Computed values

Calculations on LiV4O10 (space group Pm) with r²SCAN+U yield an E_f of -2.35 eV atom⁻¹.
With PET-OMat-S (machine-learned potential), we obtain for CaAuZn3 (space group I4mm) an E_f of -0.40 eV atom⁻¹.
Calculations on TiNbCo5Ni (space group Pmm2) with DFT (LDA) (remark: doubtful) yield an E_f of -0.33 eV atom⁻¹.
With rev-vdW-DF2, we obtain for 1T-PtS2 (space group P-3m1) an E_f of -0.41 eV atom⁻¹. In experiments on it, the formation enthalpy is -26.64 kcal/mol (298 K).